Task: estimate the HSE06 result for AgAuZnCl4 [#82] (remark: doubtful: it includes the strain energy of another functional's geometry).
Answer: mixing energy relative to Ag2ZnCl4 and Au2ZnCl4 in the I-4 structure -1.952 meV atom⁻¹